DFT results

formula, symmetry, functional, remark, result
L12 TiRh3, -, DFT-r2SCAN, -, unit-cell volume 55.80 Å³; number of formula units Z 1; volume per atom 13.95 Å³
orthorhombic Ni2PtGa3, "Cmmm, No. 65", DFT-PBE, -, cell volume V (12 atoms) 188.2 Å³
hexagonal IrIn2, "P-62m, No. 189", DFT-r2SCAN, -, unit cell volume 174.2 Å³; number of atoms in the cell 9; volume per atom 19.35 Å³
half-Heusler NbCoGe, -, DFT-r2SCAN, -, unit cell volume (12 atoms) 182.0 Å³
rhombohedral Zn5S2Se2Te, "R3m, No. 160", HSE12+SOC, -, "unit cell volume (hexagonal axes, 30 atoms) 685.7 Å³"
Lu3NiGa2In2Ge, Amm2, DFT-PBEsol, -, volume of the conventional unit cell (18 atoms) 346.0 Å³; volume per atom 19.22 Å³
orthorhombic Ga2NSb, "Pmc2_1, No. 26", MACE-MPA-0 (machine-learned potential), doubtful: it relaxed to a cell whose proportions differ from the given one's by over 8%, volume of the unit cell 153.3 Å³; number of formula units Z 2; volume per atom 19.17 Å³
tetragonal Al3BN2P2, "P-4m2, No. 115", DFT-PBEsol, -, unit-cell volume 102.8 Å³; number of atoms in the cell 8
Cr, Im-3m, AM05, -, unit cell volume (2 atoms) 22.22 Å³; volume per atom 11.11 Å³
orthorhombic MoRu4Ni3, "Pmm2, No. 25", DFT-HSE06, -, volume of the unit cell 100.3 Å³; number of atoms in the cell 8
alpha-GeTe, -, DFT-r2SCAN, -, unit cell volume (hexagonal axes) 167.5 Å³; number of formula units Z 3
Lu2NiIn2Sn4, Cmmm, DFT-r2SCAN, -, volume of the conventional unit cell 418.0 Å³; number of formula units Z 2
rhombohedral Ga2SeS, "R3m, No. 160", PBE+D3(BJ), -, unit cell volume (hexagonal axes) 278.4 Å³; number of formula units Z 3; volume per atom 23.20 Å³
rhombohedral BaTiO3, R3m, DFT (LDA), -, volume of the unit cell (hexagonal axes) 186.7 Å³; number of formula units Z 3
Na2Zn11Mo12O48, P1, DFT-HSE06, -, unit cell volume 1074 Å³; number of formula units Z 1
tetragonal ScNbO4, "I4_1/a, No. 88", SevenNet-0 (machine-learned potential), -, unit cell volume 273.3 Å³; number of formula units Z 4
tetragonal RhCo3, "P4/mmm, No. 123", MACE-MPA-0 (machine-learned potential), -, conventional cell volume 47.74 Å³; number of formula units Z 1
monoclinic Ru2Nb2C3, "C2/m, No. 12", DFT-PBEsol, -, volume of the conventional unit cell (Z = 2) 163.3 Å³
monoclinic AlPt2Cu5, "C2/m, No. 12", PET-OMat-S (machine-learned potential), -, cell volume 210.4 Å³; number of formula units Z 2
trigonal Ca2NCl, "P-3m1, No. 164", PBE+D3(BJ), -, volume of the conventional unit cell 74.73 Å³; number of atoms in the cell 4; volume per atom 18.68 Å³
tetragonal NbBi4, "P4/mcc, No. 124", DFT-PBE, -, cell volume V 313.2 Å³; number of atoms in the cell 10
ClO2, P-1, r2SCAN+rVV10, -, unit cell volume 91.26 Å³; number of atoms in the cell 6
CuPt-ordered Ga2PAs, R3m, DFT-PBEsol, -, conventional cell volume (hexagonal axes) 261.5 Å³; number of formula units Z 3
hexagonal YNb3C3, "P-6m2, No. 187", PET-OMAD-S (machine-learned potential), doubtful: it relaxed to a cell whose proportions differ from the given one's by over 8%, unit cell volume 110.2 Å³; number of atoms in the cell 7
tetragonal CdTe, "P4_2/mnm, No. 136", PET-MAD-S 1.6 (machine-learned potential), -, unit cell volume (8 atoms) 296.3 Å³
monoclinic EuTeO4, "P2, No. 3", DFT-r2SCAN, -, conventional cell volume 359.3 Å³; number of atoms in the cell 24
Tl4PbTe3, I4/mcm, vdW-DF2, -, volume of the conventional unit cell (Z = 4) 1236 Å³; volume per atom 38.61 Å³
monoclinic LiTaNbS4, "P2/m, No. 10", DFT (LDA), -, cell volume V (7 atoms) 118.0 Å³
Cu2Ga2Al, P-3m1, DFT (LDA), -, volume of the unit cell 71.23 Å³; number of formula units Z 1; volume per atom 14.25 Å³
orthorhombic Pd5Mn, "Cmmm, No. 65", DFT-PBEsol, -, unit-cell volume (Z = 2) 172.5 Å³; volume per atom 14.38 Å³
hexagonal CaMg14Nb, "P-6m2, No. 187", PET-OMAD-S (machine-learned potential), -, cell volume V (16 atoms) 360.1 Å³; volume per atom 22.50 Å³
tetragonal SrCa2Cu, "P4mm, No. 99", DFT (LDA), -, cell volume V 123.2 Å³; number of atoms in the cell 4